tetragonal intermetallic NbMo₄Pt₂Al (P4̄m2) | hybrid DFT (HSE06) | lowest zone-center optical phonon frequency (negative if imaginary) 90.05 cm^-1
monoclinic magnesium zinc nickel oxide Mg₂ZnNiO₄ (P2/m) | r²SCAN+U | average Bader volume per Mg atom 4.4 Å³ | average Bader volume per Zn atom 8.4 Å³ | average Bader volume per Ni atom 8.7 Å³ | average Bader volume per O atom 12.2 Å³
CaIrSn2 (Cmcm), (001) surface, ending in Sn over CaIr | DFT (r2SCAN) | surface energy γ 0.94 J/m^2
Sr2Au4In3Bi (P-4m2) | DFT (r2SCAN) | electric field gradient V_zz at Sr 1.31 ×10²¹ V/m² | η_Q(Sr) 0.90 | magnitude of the Sr quadrupole coupling constant 9.69 MHz | highest nuclear quadrupole resonance frequency of strontium 1.50 MHz | electric field gradient V_zz at Bi -26.0 ×10²¹ V/m² | η_Q(Bi) 0.00
monoclinic rhodium platinum boride Rh₂PtB₂ (Cc) | DFT (r2SCAN) | rhodium 4d occupation number per atom 8.2 | E_F-referenced center of mass of the occupied Rh 4d partial DOS -2.79 eV | platinum 5d occupation number per atom 8.8 | E_F-referenced center of mass of the occupied Pt 5d partial DOS -4.06 eV | boron 2p occupation number per atom 2.4 | E_F-referenced center of mass of the occupied B 2p partial DOS -5.19 eV
LiTi2CO2 (P-3m1), (01-12) surface | DFT (r2SCAN) | surface energy γ 1.23 J/m^2
hexagonal intermetallic Y₃Mg₃PtGa₂ (P6̄2m) | DFT (r2SCAN) | electric field gradient V_zz at Y -3.92 ×10²¹ V/m² | η_Q(Y) 0.49 | electric field gradient V_zz at Mg 0.41 ×10²¹ V/m² | η_Q(Mg) 0.01 | magnitude of the Mg quadrupole coupling constant 1.96 MHz | highest nuclear quadrupole resonance frequency of magnesium 0.588 MHz
monoclinic Hf(AsO₄)F (C2/m), valence-band holes | r²SCAN+SOC (remark: The holes are so heavy that they may hop rather than move in bands, which the calculation assumes) | max. power factor/τ (T = 300 K) 15 ×10¹⁰ W/(m K² s) | max. power factor/τ (T = 600 K) 17 ×10¹⁰ W/(m K² s) | max. power factor/τ (T = 900 K) 17 ×10¹⁰ W/(m K² s)
monoclinic CsRb₂K₂ReO₆ (C2/m) | DFT (r2SCAN) | electric field gradient V_zz at Cs -29.5 ×10²¹ V/m² | η_Q(Cs) 0.04 | magnitude of the Cs quadrupole coupling constant 2.45 MHz | highest nuclear quadrupole resonance frequency of cesium 0.525 MHz | electric field gradient V_zz at Rb -11.4 ×10²¹ V/m² | η_Q(Rb) 0.17
tetragonal sodium cadmium scandium fluoride NaCdScF₆ (P4₂nm) | DFT (r2SCAN) | energy spacing of the two uppermost valence bands 0.00 eV
CuAl5Se8 (P-42m) | DFT (r2SCAN) | conduction-band effective mass parallel to the ab plane 0.25 mₑ | electron effective mass along the c axis 0.35 mₑ
orthorhombic intermetallic Cu₃Co₄Ni₅ (Pmm2), at 15 GPa | DFT (r2SCAN) | lattice parameter a 3.367 Å | length of lattice vector b 3.493 Å | lattice constant c 10.43 Å | crystal density 9.745 g/cc | average nearest-neighbor distance 2.410 Å | d_min(Co–first shell) 2.396 Å
Ba2InSnO6 (Fm-3m) | DFT (r2SCAN) (remark: metallic, and in good metals electrons carry most of the heat) | B/G ratio 2.14 | v_l 5.55 km/s | transverse elastic wave velocity v_t 2.98 km/s | mean sound speed 3.33 km/s | T_D 404 K | κ_L,min 1.1 W/(m K)
rhombohedral barium plutonium chloride BaPuCl₆ (R3̄) | r²SCAN+U | site-projected magnetic moment of Pu 3.87 μB
Sr2Mg2As3 (C2/m) | r²SCAN+rVV10 | elastic constant C44 38.1 GPa | elastic constant C55 36.7 GPa | elastic constant C66 31.2 GPa | elastic constant C15 -6.5 GPa | elastic constant C25 3.8 GPa | elastic constant C35 -5.6 GPa
LaPt4Zn2Al (R-3m) | DFT (r2SCAN) | σ_abs/V for a small spherical nanoparticle in water at λ = 400–700 nm 21 μm²/μm³ | σ_abs/V for a small spherical nanoparticle in water at λ = 700–1350 nm 4.0 μm²/μm³
tetragonal barium copper gold oxide Ba₂CuAuO₄ (P4/mmm), -1% biaxial strain in the (100) plane | DFT (PBEsol) | lowest zone-center optical phonon frequency (negative if imaginary) 70.90 cm^-1
rhombohedral Ge₇Sb (R3m) | hybrid DFT (HSE06) (remark: doubtful: the cell and its end members may not have kept one structure) | ΔH_mix from the R3̄m end members Sb and Ge 55.20 meV per atom
hexagonal Sr₃(BO₃)P (P6₃/mmc) | DFT (r2SCAN) | root-mean-square displacement of Sr along one axis at 298 K 0.091 Å | root-mean-square displacement of B along one axis at 298 K 0.078 Å | root-mean-square displacement of P along one axis at 298 K 0.098 Å | root-mean-square displacement of O along one axis at 298 K 0.093 Å
orthorhombic intermetallic Sr₃In₈Ga₃ (Immm) | DFT (r2SCAN) | σ_abs/V for a small spherical nanoparticle in water at λ = 400–700 nm 12 μm²/μm³ | σ_abs/V for a small spherical nanoparticle in water at λ = 700–1350 nm 4.0 μm²/μm³
monoclinic yttrium iridium silicide YIrSi (P2₁/c) | DFT (r2SCAN) | real part of the dielectric function at 633 nm 5.6 | imaginary dielectric function ε_2(633 nm) 20
tetragonal Ba₂ScO₃Cl (P4/nmm) | DFT (r2SCAN) | basal-plane hole effective mass 1.6 mₑ
monoclinic LuNbO₄ (lutetium niobate) (C2/m) | DFT (r2SCAN) | K_0 152 GPa
Ba3NpF10 (Cmcm) | r²SCAN+U | onset of opposite-spin states below the top of the valence band 2.09 eV | width of the fully spin-polarized energy window above the CBM 0.84 eV